{"compound": "half-Heusler ZrRuTe", "method": "revTPSS", "cell volume V [Å³]": 245.1, "number of atoms in the cell": 12}
{"compound": "ZnSnO3", "space_group": "Amm2", "method": "WC", "cell volume V (Z = 2) [Å³]": 165.8, "volume per atom [Å³]": 16.58}
{"compound": "KNbS3", "space_group": "Amm2", "method": "LDA", "cell volume V [Å³]": 221.5, "number of formula units Z": 2, "volume per atom [Å³]": 22.15}
{"compound": "ScGa₃O₆", "space_group": "R3", "method": "PBEsol", "cell volume V (hexagonal axes) [Å³]": 305.9, "number of formula units Z": 3, "volume per atom [Å³]": 10.20}
{"compound": "Pt₂VO₆", "space_group": "C2/m", "method": "r2SCAN+U", "cell volume V [Å³]": 1390, "number of formula units Z": 14}
{"compound": "Ta₃Co₅", "space_group": "Cmmm", "method": "SG4", "cell volume V (Z = 2) [Å³]": 204.3}
{"compound": "SnSiGe₂", "space_group": "I-42d", "method": "PET-OMAD-S (machine-learned potential)", "cell volume V [Å³]": 392.5, "number of formula units Z": 4}
{"compound": "RbTaO₃", "space_group": "R-3", "method": "LDA", "cell volume V (hexagonal axes, Z = 6) [Å³]": 463.1}
{"compound": "Rb2SrBeI6", "space_group": "C2/c", "method": "r²SCAN", "cell volume V [Å³]": 1991, "number of formula units Z": 4}
{"compound": "Hf₂MoSi₂", "space_group": "P4/mbm", "method": "r²SCAN", "cell volume V (10 atoms) [Å³]": 165.9}
{"compound": "Sc₂ZrPt₃", "space_group": "Immm", "method": "HSE06", "cell volume V [Å³]": 224.8, "number of formula units Z": 2, "volume per atom [Å³]": 18.73}
{"compound": "FrAt", "space_group": "Pm-3m", "method": "HSE06", "cell volume V (2 atoms) [Å³]": 111.0, "volume per atom [Å³]": 55.48}
{"compound": "Al₅As₂Sb₃", "space_group": "I-4m2", "method": "PET-OMAD-S (machine-learned potential)", "cell volume V [Å³]": 530.1, "number of formula units Z": 2}
{"compound": "Zr3N", "space_group": "R-3c", "method": "MACE-MPA-0 (machine-learned potential)", "cell volume V (hexagonal axes, 24 atoms) [Å³]": 437.3, "volume per atom [Å³]": 18.22}
{"compound": "MgCd₂Hg₃Te₆", "space_group": "P3m1", "method": "PBEsol", "cell volume V (12 atoms) [Å³]": 410.5}
{"compound": "Li3Nb2VO6", "space_group": "Cmcm", "method": "r2SCANh", "cell volume V (48 atoms) [Å³]": 431.5}
{"compound": "Sc₃TaC₂", "space_group": "R-3m", "method": "r²SCAN", "cell volume V (hexagonal axes, 36 atoms) [Å³]": 587.2}
{"compound": "LaYO₂(C₂O₄)", "space_group": "Cm", "method": "HSE06", "cell volume V (Z = 2) [Å³]": 255.8, "volume per atom [Å³]": 12.79}
{"compound": "natisite-type Li₂TiSiO₅", "method": "PBE+U", "cell volume V (Z = 2) [Å³]": 189.2}
{"compound": "MnSnNP", "space_group": "P3m1", "method": "MACE-MPA-0 (machine-learned potential)", "cell volume V (Z = 1) [Å³]": 67.08}
{"compound": "Lu4HfZrN6", "space_group": "C2/m", "method": "r²SCAN", "cell volume V [Å³]": 304.0, "number of formula units Z": 2, "volume per atom [Å³]": 12.67}
{"compound": "MgCd₄S₅", "space_group": "I-4m2", "method": "PBEsol", "cell volume V [Å³]": 486.5, "number of atoms in the cell": 20}
{"compound": "BaGa2GeS6", "space_group": "P1", "method": "HSE06+D3", "cell volume V (Z = 1) [Å³]": 222.9}
{"compound": "PaPO", "space_group": "P4/nmm", "method": "r²SCAN", "cell volume V (6 atoms) [Å³]": 97.68}
{"compound": "LiFe2SiP", "space_group": "I4mm", "method": "r²SCAN", "cell volume V (Z = 2) [Å³]": 129.7}
{"compound": "LiNi2O2F", "space_group": "P4/nmm", "method": "r2SCAN+U", "cell volume V (12 atoms) [Å³]": 106.8}
{"compound": "rhombohedral Bi", "space_group": "R-3m", "method": "r²SCAN", "cell volume V (hexagonal axes, 6 atoms) [Å³]": 220.5, "volume per atom [Å³]": 36.75}
{"compound": "RbTl₂InBr₄", "space_group": "P2/m", "method": "PBEsol", "cell volume V [Å³]": 289.1, "number of atoms in the cell": 8}
{"compound": "RhAgCu5Ta", "space_group": "P4/mmm", "method": "PET-OMAD-S (machine-learned potential)", "remark": "doubtful: the cells may differ in a second way, such as a distortion that only some of them made, so their differences needn't come from the stated change", "cell volume V (Z = 1) [Å³]": 104.9}
{"compound": "Ti2O3(OH)2·2H2O", "space_group": "P21/m", "method": "r2SCAN+rVV10", "cell volume V (Z = 2) [Å³]": 253.5}
{"compound": "Hf₇ZrC₂N₂", "space_group": "Pmm2", "method": "MACE-MPA-0 (machine-learned potential)", "cell volume V [Å³]": 192.6, "number of formula units Z": 1}
{"compound": "beta-Ge₃N₄", "method": "PBEsol", "cell volume V (Z = 2) [Å³]": 173.0, "volume per atom [Å³]": 12.36}